Computed values

compound & space group & system & functional & remark & result \\
\hline
W$_4$TaSi$_{10}$ & I4/mmm & - & DFT (r2SCAN) & - & bulk modulus 226 GPa \\
Ca$_2$Ba$_2$Sb$_2$S & I4/mmm & - & r2SCAN+rVV10 & - & bulk over shear modulus 1.51; longitudinal sound speed 4.14 km/s; transverse sound speed 2.46 km/s; mean sound speed 2.72 km/s; Debye temperature 248 K; minimum lattice thermal conductivity 0.47 W/(m K) \\
Cr$_3$Zn$_2$O$_8$ & P6$_3$mc & - & r2SCAN+U & - & nearest neighbours (Cr–O) 1.85 Å; nearest neighbours (Zn–O) 1.94 Å \\
PtS$_4$F & P$\bar{1}$ & electron carriers & HSE06 + spin-orbit coupling & - & Seebeck coefficient at 300 K (doping 1e+18 per cm³) -584 μV/K; Seebeck coefficient at 300 K (doping 1e+19 per cm³) -388 μV/K; Seebeck coefficient at 300 K (doping 1e+20 per cm³) -209 μV/K; Seebeck coefficient at 300 K (doping 1e+21 per cm³) -93 μV/K \\
In$_2$Ba$_7$P$_2$ & Cmmm & - & DFT (r2SCAN) & - & net moment 0.25 μB per atom \\
LaRhTiO6 & C2 & - & DFT (r2SCAN) & - & other spins edge below the valence band top 0.18 eV; other spins edge above the conduction band bottom 1.92 eV \\
BaCa3Zn4Ge4 & C2/m & -2.4% uniaxial strain along [001], other dimensions held & DFT (PBEsol) & - & density of states within about 0.4 eV of the Fermi level 0.258 states/eV per atom; energy relative to the unstrained cell 5.917 meV/atom; uniaxial stress, positive in tension -3.621 GPa \\
CuGaSe2 & P-4m2 & - & hybrid DFT (HSE06) & - & net moment 0.00 μB per atom \\
Y8SiBi3Te4 & R-3m & - & r2SCAN+SOC & - & density of states within about 0.4 eV of the Fermi level 0.359 states/eV per atom \\
Ru2Pt2NiAl5 & P4/mmm & (110) surface, 8.6 Å film & optPBE-vdW & doubtful: it includes the strain energy of another functional's geometry & surface energy 1.64 J/m² \\
SrN$_2$O$_6$ & Pa$\bar{3}$ & substitutional Cl on the O site & r2SCAN with HSE06 band edges & - & unpaired electrons (charge +1) 0.00; unpaired electrons (charge 0) 1; unpaired electrons (charge -1) 0.00 \\
Au$_2$BaF$_{12}$ & P$\bar{4}$3m & - & r2SCAN shifted to the HSE06 gap & - & refractive index at long wavelengths 1.64; electronic permittivity 2.68; refractive index at 589 nm 1.67; Abbe number 25; onset of direct absorption at 1 per μm 3.65 eV; computed onset above band gap 0.07 eV \\
AlTlF$_4$ & I4/mcm & - & DFT (r2SCAN) & - & electron mass (in the ab plane) 0.40 m_e; electron mass (along c) 2.6 m_e \\
Sb(0001) bonded to NaF(110) (rock salt structure) & - & - & r2SCAN+rVV10 & this method failed a lab check: a work of adhesion's change between two substrates & work of separation 0.23 J/m²; work of adhesion (at most twice the metal's surface energy) 0.23 J/m²; contact angle 104 degrees \\
sulvanite NbCu$_3$Se$_4$ & - & - & DFT (r2SCAN) & - & mean electron mass 1.10 electron masses \\
VGe$_2$ & I4/mmm & - & DFT (r2SCAN) & - & density 7.502 g/cm³; mean distance to the nearest neighbour 2.637 Å; lattice constant a 3.260 Å; lattice constant c 8.175 Å; mean distance from the V site to its 10 nearest neighbours 2.677 Å \\
ZrAl$_3$(001) on top of LaInO$_3$(001) & - & - & r2SCAN+rVV10 & - & shortest distance across 1.76 Å; interface dipole 1.39 eV \\
Nb$_6$LuCl$_{18}$ & R$\bar{3}$ & neutral vacancy on the Nb sublattice, at the Nb-rich extreme & r2SCAN+rVV10 & - & unrelaxed formation energy 5.76 eV; change of net moment -1 μB \\
Mg$_2$YSb$_2$ & P$\bar{3}$m1 & - & r2SCAN+rVV10 & - & resistivity times mean free path along worst axis 374 ×10⁻¹⁶ Ω m² \\
Rh$_2$NiLa$_4$ & Fdd2 & - & DFT (r2SCAN) & - & plasma frequency 2.13 eV; rms Fermi velocity 2.80 ×10⁵ m/s; resistivity times mean free path 33.7 ×10⁻¹⁶ Ω m²; lowest plasma frequency 1.73 eV; highest plasma frequency 2.56 eV; resistivity times mean free path along best axis 24.9 ×10⁻¹⁶ Ω m² \\
Y2Pt6B & P-3m1 & - & DFT (r2SCAN) & - & permittivity at 633 nm (ε1) 8.3; permittivity at 633 nm (ε2) 20 \\
4H-SiC & P63mc & Au on Si's site & r2SCAN, against HSE06's band edges & - & defect's donor level, below the conduction-band bottom 2.38 eV; defect's acceptor level, above the valence-band top 1.76 eV \\
Hf$_2$Cu$_4$Se$_5$S & Pm & - & PET-MAD-S 1.6 (machine-learned potential) & - & volume 21.0 Å³ per atom \\
C2H6N4NaO4P & C2/c & holes & HSE06 + spin-orbit coupling & The holes are so heavy that they may hop rather than move in bands, which the calculation assumes & Seebeck coefficient at 900 K (doping 1e+18 per cm³) 772 μV/K; Seebeck coefficient at 900 K (doping 1e+19 per cm³) 573 μV/K; Seebeck coefficient at 900 K (doping 1e+20 per cm³) 374 μV/K; Seebeck coefficient at 900 K (doping 1e+21 per cm³) 170 μV/K \\
Bi$_3$O$_4$F & R$\bar{3}$m & electron carriers & HSE06 + spin-orbit coupling & - & Seebeck coefficient at 300 K (doping 1e+18 per cm³) -646 μV/K; Seebeck coefficient at 300 K (doping 1e+19 per cm³) -448 μV/K; Seebeck coefficient at 300 K (doping 1e+20 per cm³) -253 μV/K; Seebeck coefficient at 300 K (doping 1e+21 per cm³) -87 μV/K \\
NiCr$_3$As$_4$ & P2/m & - & DFT (r2SCAN) & - & mean Bader basin volume (Cr) 11.0 Å³; mean Bader basin volume (Ni) 11.5 Å³; mean Bader basin volume (As) 21.3 Å³ \\
Cu$_7$PbCa$_8$F$_{32}$ & P2 & - & r2SCAN+U & - & volume 12.9 Å³ per atom \\
Bi$_5$Ba$_8$I & I$\bar{4}$ & - & r2SCAN+rVV10 & - & computed least direct gap with spin-orbit coupling 0.69 eV \\
BiLaO$_2$Te & I4mm & holes in the valence band & HSE06 + spin-orbit coupling & - & Seebeck coefficient at 300 K (doping 1e+18 per cm³) 670 μV/K; Seebeck coefficient at 300 K (doping 1e+19 per cm³) 471 μV/K; Seebeck coefficient at 300 K (doping 1e+20 per cm³) 274 μV/K; Seebeck coefficient at 300 K (doping 1e+21 per cm³) 91 μV/K \\
Rh$_5$CrMg$_2$B$_2$ & P4/mbm & neutral vacancy on the Cr sublattice, at the Cr-rich extreme & DFT (r2SCAN) & - & unrelaxed formation energy 2.01 eV; change of net moment 3.1 μB \\
β-SnS & - & (131) surface plane, Sn-terminated, with S beneath & r2SCAN+rVV10 & - & surface energy 0.36 J/m² \\
Co$_2$Ru$_3$ & I4/mmm & ε_[001] = -1.2%, uniaxial & PBEsol+DMFT & - & largest lasting moment of a d shell in the paramagnet 0.598 μB; largest instantaneous moment of a d shell 1.586 μB; mass enhancement of the quasiparticles 1.724 \\